Simulation summary

compound & symmetry & system & theory & remark & result \\
\hline
monoclinic KSbTeSe(001) surface & P2$_{1}$/m & - & r²SCAN+rVV10 & - & surface IP 5.1 eV \\
rhombohedral K$_{2}$NpI$_{6}$ & R$\bar{3}$ & - & r²SCAN+rVV10 & - & energy above the convex hull 22 meV per atom; cohesive energy per atom 3.12 eV/atom; density 4.56 g/cm^3; spin-orbit-corrected formation energy per atom -1.382 eV/atom \\
hexagonal La$_{2}$Pd$_{6}$Si$_{3}$ & P$\bar{6}$2m & - & r²SCAN & - & imaginary dielectric function ε$_{2}$ (interband only) at 0.5 eV 52; imaginary dielectric function ε$_{2}$ (interband only) at 0.75 eV 42; imaginary dielectric function ε$_{2}$ (interband only) at 1 eV 33; imaginary dielectric function ε$_{2}$ (interband only) at 1.25 eV 27; imaginary dielectric function ε$_{2}$ (interband only) at 1.5 eV 24; imaginary dielectric function ε$_{2}$ (interband only) at 2 eV 18 \\
tetragonal ScHf$_{4}$Zn$_{5}$ & P4/mmm & - & r²SCAN & - & number of electrons in occupied 3d states per Sc atom 2.2; normalized first moment of the occupied Sc 3d projected density of states about E$_{F}$ -1.53 eV; number of electrons in occupied 5d states per Hf atom 3.6; normalized first moment of the occupied Hf 5d projected density of states about E$_{F}$ -1.94 eV; number of electrons in occupied 3d states per Zn atom 9.9; normalized first moment of the occupied Zn 3d projected density of states about E$_{F}$ -7.35 eV \\
ErPtSb & F-43m & (311) surface, ending in half a plane of Er over Sb, from the bulk band edges & HSE & 4f levels left out & CBM depth below vacuum 2.5 eV \\
tetragonal LuFe$_{2}$Zn$_{4}$ & I4/mmm & - & r²SCAN & - & density 8.79 g/cm^3; cohesive energy per atom 2.96 eV/atom; N(E$_{F}$) 0.536 per eV per atom \\
tetragonal LaPtSi & I4$_{1}$md & -1.5% biaxial strain in the (001) plane & PET-OMat-S (machine-learned potential) & - & lowest ω$_{opt}$(Γ) (< 0 if imaginary) 67.43 cm^-1 \\
ZnCrAs2O7 & P21/c & - & r²SCAN+U & - & number of electrons in occupied 4p states per As atom 1.1; normalized first moment of the occupied As 4p projected density of states about the VBM -7.34 eV; number of electrons in occupied 2p states per O atom 4.9; normalized first moment of the occupied O 2p projected density of states about the VBM -5.05 eV \\